AlBN2 (R3m) was studied in GGA-PBEsol, where its unit-cell volume (hexagonal axes) equals 98.27 Å³, its number of formula units Z equals 3 and its volume per atom equals 8.189 Å³.

Cs2I6PbSn (P4/mmm) was studied in GGA-PBEsol, where its unit-cell volume (Z = 1) equals 472.9 Å³.

Within r²SCAN, CaAg3Al3 (P21/m) is found to have a unit-cell volume of 264.2 Å³, a number of atoms in the cell of 14 and a volume per atom of 18.87 Å³.

Bi15GaZr8O40 (P1) was studied in r2SCANh, where its unit-cell volume equals 850.6 Å³, its number of atoms in the cell equals 64 and its volume per atom equals 13.29 Å³.

NbSi2Ta2Zr (P4mm) was studied in r²SCAN, where its unit-cell volume (Z = 1) equals 104.3 Å³ and its volume per atom equals 17.38 Å³.

Within r2SCAN+rVV10, GeSiB5 (Cm) is found to have a unit-cell volume (Z = 4) of 300.4 Å³ and a volume per atom of 10.73 Å³.

Within rMS-RPBEl, IrNb3 (Pm-3n) is found to have a unit-cell volume (Z = 2) of 135.2 Å³.

CoCu (Pmm2) was studied in EAM (force field), where its unit-cell volume (Z = 3) equals 68.71 Å³.

BrSbSr2 (R-3m) was studied in HSE, where its unit-cell volume (hexagonal axes) equals 447.7 Å³ and its number of atoms in the cell equals 12.

CuGeF4 (C2/c) was studied in GGA-PBEsol, where its unit-cell volume (Z = 4) equals 313.2 Å³.

Within MACE-MPA-0+D3(BJ) (machine-learned potential), AlYO3 (P3m1) (remark: doubtful: it relaxed to a cell whose proportions differ from the given one's by over 8%) is found to have a unit-cell volume of 62.84 Å³ and a number of formula units Z of 1.

InGaN2 (R-3m) was studied in GGA-PBE, where its unit-cell volume (hexagonal axes) equals 273.7 Å³, its number of formula units Z equals 6 and its volume per atom equals 11.40 Å³.

Ga2Al3As5 (R3m) was studied in GGA-PBE, where its unit-cell volume (hexagonal axes) equals 708.7 Å³, its number of atoms in the cell equals 30 and its volume per atom equals 23.62 Å³.

hexagonal diamond Si was studied in PET-OMat-S (machine-learned potential), where its unit-cell volume equals 81.68 Å³ and its number of atoms in the cell equals 4.

Within r2SCAN+rVV10, 2H-SnS2 (P-3m1) is found to have a unit-cell volume of 69.21 Å³, a number of formula units Z of 1 and a volume per atom of 23.07 Å³.

S (P3_221) was studied in r2SCAN+D3(BJ), where its unit-cell volume (9 atoms) equals 214.5 Å³ and its volume per atom equals 23.84 Å³.